With DFT-r2SCAN, we obtain for ZrPd14In [P4/mmm] a reflectance (λ = 450 nm) of 60 %, a reflectance (λ = 550 nm) of 60 %, a reflectance (λ = 633 nm) of 62 % and a reflectance (λ = 650 nm) of 63 %.

With HSE06 + SOC, we obtain for hole carriers in layered perovskite strontium pyroniobate [Cmc2$_1$, No. 36] a thermopower at 300 K for a doping level of 1e+18 cm⁻³ of 694 uV/K, a thermopower at 300 K for a doping level of 1e+19 cm⁻³ of 496 uV/K, a thermopower at 300 K for a doping level of 1e+20 cm⁻³ of 298 uV/K and a thermopower at 300 K for a doping level of 1e+21 cm⁻³ of 107 uV/K.

With DFT-r2SCAN, we obtain for LaMgSi$_2$ [I4$_1$/amd, No. 141] a G-modulus of 57.8 GPa, an elastic modulus (E) of 138 GPa, a Poisson ratio of 0.19, a calculated density of 4.21 g cm⁻³, a bulk modulus of 74.3 GPa and an A$_U$ of 0.07.

Calculations on Ca5(PO4)3Br [P63/m] with r2SCAN + SOC yield a spin splitting ΔE$_{VB}$ of 0.00 meV, a valence-band spin-splitting strength α$_v$ of 0.00 eV Å, a conduction band spin-splitting energy of 0.00 meV and a k-linear conduction-band spin-splitting coefficient of 0.00 eV Å.

With DFT-r2SCAN, we obtain for Sc$_2$AuZn [P4/mmm, No. 123] (remark: metallic, and in good metals electrons carry most of the heat) a bulk modulus divided by modulus of rigidity of 1.87, a longitudinal acoustic velocity of 4.71 km s⁻¹, a sound velocity v$_T$ (shear mode) of 2.63 km s⁻¹, a mean acoustic wave velocity of 2.93 km s⁻¹, a Debye characteristic temperature of 328 K and a κ$_{min}$ of 0.78 W/(m K).

Calculations on Mn$_9$Fe$_4$O$_{24}$ [Cm, No. 8] with r2SCAN+U shifted to the HSE06 gap yield a calculated absorption edge offset above E$_g$ of 0.39 eV, a direct optical absorption onset E$_{onset}$ at 10 μm⁻¹ of 3.40 eV, an absorption coefficient at 589 nm from direct transitions of 0.00 per μm and an ideal solar cell efficiency for a 0.5 μm thick absorber with direct absorption only of 7.8 %.

With DFT-r2SCAN, we obtain for MgLuNO [Pmc2$_1$, No. 26] (at the lattice parameters of MgLaNO) a static dielectric constant ε$_0$ of 11.

Calculations on CaAu2InS4 [I-42m] with DFT-PBEsol yield a frequency of the lowest Γ-point optical mode (negative values denote imaginary frequencies) of -27.62 1/cm.

With r2SCAN+rVV10, we obtain for C$_{15}$H$_{11}$AgCl$_3$N$_5$O$_3$ [P$\bar{1}$, No. 2] a silver electric field gradient (V$_{zz}$) of 13.3 ×10²¹ V/m² and an asymmetry parameter of the electric field gradient at Ag of 0.54.

With MS-PBEl, we obtain for Fe$_2$Al$_3$ [P$\bar{3}$m1, No. 164] (remark: not the ground state) a net magnetic moment μ of 0.8 μB/atom.

With r2SCAN+rVV10, we obtain for Cs$_3$LiPu$_2$S$_6$ [C2/m, No. 12] a net magnetic moment μ of 0.7 μB/atom.

Calculations on MoAl$_3$ [P6$_3$/mmc, No. 194] with MACE-MPA-0 (machine-learned potential) yield a frequency of the lowest Γ-point optical mode (negative values denote imaginary frequencies) of -121.6 1/cm.